DFT results

r2SCAN meta-GGA gives KLi₃Cu₄F₁₂ in C2/m, no. 12 a computed electronic band gap of 1.2 eV.
r2SCAN meta-GGA gives Cu₂VO₅ in Pnnm, no. 58 a computed electronic band gap of 0.4 eV.
DFT-LDA gives ScYAl2O6 in P-3m1 a computed electronic band gap of 4.1 eV.
HSE06 hybrid DFT predicts that CuZnTe2 in P3m1 has a computed electronic band gap of 0.0 eV.
HISS+SOC gives LaTi₂Al₄ in I4/mmm, no. 139 a computed electronic band gap of 0.0 eV.
r²SCAN+U gives Cu3ZnFe4O12 in Im-3 a computed electronic band gap of 0.0 eV.
PBE0 gives AlInSbBi in Pmm2, no. 25 (biaxially strained by -2.4% in the (010) plane, cell otherwise fixed) (remark: doubtful: the run may have ended in a false, metastable or unconverged electronic or spin state) a computed electronic band gap of 0.2 eV.
HSE06 hybrid DFT predicts that Ag₂SnF₇ in C2/c, no. 15 has a computed electronic band gap of 0.7 eV.